Ba2MgAg3In4 in P-4m2 was studied in DFT-r2SCAN, where its intensity reflection coefficient at 450 nm equals 48 %, its intensity reflection coefficient at 550 nm equals 58 %, its intensity reflection coefficient at 633 nm equals 68 % and its intensity reflection coefficient at 650 nm equals 69 %. Within DFT-r2SCAN, LaYCrN4 in P2_1/m, monoclinic is found to have a shear modulus μ of 34.8 GPa, an elastic modulus (E) of 94.4 GPa, a Poisson ratio (ν) of 0.36, a calculated density of 5.52 g cm⁻³, a bulk modulus −V(∂P/∂V) of 101 GPa and an elastic anisotropy index Aᵁ of 6.7. Within r2SCAN+U, Mn15O20Br6 in Fm-3m (at 300 K) (remark: These force constants put the top of the spectrum at 667 cm⁻¹, where frozen waves give 708, so the fit is doubtful) is found to have a lattice heat conductivity of 5.9 W/m-K, an isotopically pure lattice thermal conductivity of 6.0 W/m-K, a phonon thermal conductivity for a grain size of 100 nm of 3.5 W/m-K, a lattice heat diffusivity of 2.5 mm²/s, a CV of 2.38 MJ/(m³ K) and an anharmonic linewidth/frequency (heat-capacity-weighted, %) of 1.4. SrMgV(PO4)2 in P-1, triclinic was studied in r2SCAN+U, where its Bader volume averaged over Sr sites equals 17.1 Å³, its Bader volume averaged over Mg sites equals 5.1 Å³, its Bader volume averaged over V sites equals 10.0 Å³, its Bader volume averaged over P sites equals 2.8 Å³ and its Bader volume averaged over O sites equals 14.9 Å³.